Simulation summary

GaAlP2 (gallium aluminum phosphide) (R3m) was studied in r2SCAN, where its cell volume V (hexagonal axes) equals 244.4 Å³, its number of formula units Z equals 3 and its volume per atom equals 20.37 Å³.

TaPdNiTe3 (tantalum palladium nickel telluride) (P21/m) was studied in r2SCAN+D3(BJ), where its conventional cell volume equals 282.9 Å³ and its number of formula units Z equals 2.

Within r2SCAN, VBO4 (I41/amd) is found to have a volume of the conventional unit cell (Z = 4) of 190.1 Å³.

Within r2SCAN, NaErWMoO8 (I-4) is found to have a conventional cell volume of 297.1 Å³ and a number of atoms in the cell of 24.

tripotassium phosphide (P63/mmc) was studied in PET-OMat-S (machine-learned potential), where its unit cell volume equals 290.1 Å³, its number of formula units Z equals 2 and its volume per atom equals 36.26 Å³.

Within rev-vdW-DF2, SnGeSc2Te5 (R3m) is found to have a unit-cell volume (hexagonal axes, Z = 3) of 810.0 Å³ and a volume per atom of 30.00 Å³.

Within SevenNet-0 (machine-learned potential), the Ba-Rh-Cu compound BaRh2Cu3 (P6/mmm) is found to have a volume of the unit cell of 105.3 Å³ and a number of formula units Z of 1.

CuSnO2 (copper tin oxide) (P4mm) was studied in vdW-DF-cx (remark: doubtful: it relaxed to a cell whose proportions differ from the given one's by over 8%), where its unit-cell volume (Z = 1) equals 56.65 Å³.

the Pd-Ag-Bi compound PdAgBi (P63/mmc) was studied in r2SCAN+rVV10, where its conventional cell volume equals 118.9 Å³ and its number of formula units Z equals 2.

Within PBEsol, HfZrSi2 (hafnium zirconium silicide) (Pmc21) is found to have a unit cell volume of 135.9 Å³ and a number of formula units Z of 2.

Within mBEEF, CsRbS (cesium rubidium sulfide) (R-3m) is found to have a cell volume (hexagonal axes) of 780.2 Å³ and a number of formula units Z of 6.

Within LAK, Ta2NbSb (tantalum niobium antimonide) (Ama2) is found to have a cell volume of 306.0 Å³ and a number of formula units Z of 4.

Within PBEsol, Sc7Ge2Te2 (Imm2) is found to have a unit cell volume (22 atoms) of 476.7 Å³ and a volume per atom of 21.67 Å³.

Within PBE, FeLa2BiO6 (R-3) is found to have a cell volume (hexagonal axes, 30 atoms) of 453.2 Å³ and a volume per atom of 15.11 Å³.

AsTe2 (C2) was studied in r2SCAN+rVV10, where its volume of the unit cell (Z = 8) equals 760.3 Å³.

BaCaAu2P2 (barium calcium gold phosphide) (P-3m1) was studied in LDA, where its unit cell volume (6 atoms) equals 130.8 Å³.

the Ir-Au-Zn compound Ir2AuZn3 (P4/mmm) was studied in MS0, where its cell volume (6 atoms) equals 82.59 Å³.

Within WC, WNi2Si2 (tungsten nickel silicide) (I4/mmm) is found to have a unit cell volume of 123.7 Å³, a number of atoms in the cell of 10 and a volume per atom of 12.37 Å³.

La2Ag2O5 (lanthanum silver oxide) (C2/m) was studied in r2SCAN, where its unit cell volume equals 273.0 Å³, its number of formula units Z equals 2 and its volume per atom equals 15.17 Å³.

rutile SnO2 (P42/mnm) was studied in rev-vdW-DF2, where its unit cell volume equals 74.39 Å³ and its number of formula units Z equals 2.

Li2RhGa (F-43m) was studied in PBEsol, where its volume of the unit cell equals 207.2 Å³ and its number of formula units Z equals 4.

K3AsSe3 (P213) was studied in r2SCAN+rVV10, where its unit cell volume equals 894.6 Å³ and its number of formula units Z equals 4.

Within HSE06, the Ti-Cu-Sn compound Ti3Cu4Sn2 (P-62m) is found to have a volume of the conventional unit cell of 143.6 Å³, a number of atoms in the cell of 9 and a volume per atom of 15.95 Å³.

Within PBEsol, the W-Ru-Pt compound W2RuPt (I4/mmm) is found to have a unit cell volume of 118.0 Å³ and a number of atoms in the cell of 8.

Ba2PBr (R-3m) was studied in r2SCAN, where its volume of the unit cell (hexagonal axes, Z = 3) equals 451.9 Å³ and its volume per atom equals 37.66 Å³.

TaCoSi (Pnma) was studied in LDA, where its unit cell volume equals 152.4 Å³ and its number of formula units Z equals 4.

Within PBEsol, BeZn2S3 (beryllium zinc sulfide) (P3m1) is found to have a unit-cell volume of 105.0 Å³ and a number of atoms in the cell of 6.

TaMo2N3 (tantalum molybdenum nitride) (P-3m1) was studied in PBEsol, where its unit cell volume (12 atoms) equals 120.7 Å³.

HfTiCN (P3m1) was studied in PET-OMAD-S (machine-learned potential), where its cell volume (4 atoms) equals 43.08 Å³ and its volume per atom equals 10.77 Å³.

Zr8N5 (R-3m) was studied in r2SCAN, where its conventional cell volume (hexagonal axes) equals 583.4 Å³ and its number of atoms in the cell equals 39.

LiZnF3 (Cmcm) was studied in MACE-MPA-0 (machine-learned potential), where its unit cell volume equals 217.4 Å³, its number of formula units Z equals 4 and its volume per atom equals 10.87 Å³.

Within SevenNet-l3i5 (machine-learned potential), Hf2TiZrO8 (hafnium titanium zirconium oxide) (P-42m) is found to have a volume of the conventional unit cell (12 atoms) of 132.2 Å³ and a volume per atom of 11.02 Å³.